molybdenum(VI) fluoride (MoF6) (space group Pnma, orthorhombic) by r²SCAN+rVV10, harmonic → highest phonon by r2SCAN with dispersion forces 784 cm⁻¹, vibrational entropy at 298 K by r2SCAN with dispersion forces 186.9 J/(mol K), frequency of the most imaginary phonon by r2SCAN with dispersion forces (negative, or 0 if there is none) 0 cm⁻¹
TiW4 intermetallic (space group C2/m, monoclinic) by r²SCAN → energy above hull 28 meV/atom, cohesive energy 7.37 eV/atom, states at Fermi level 0.55 per eV per atom, unenhanced Sommerfeld coefficient 6.45 mJ/(mol K²), density 16.4 g/cm³, formation energy with spin-orbit coupling -0.044 eV/atom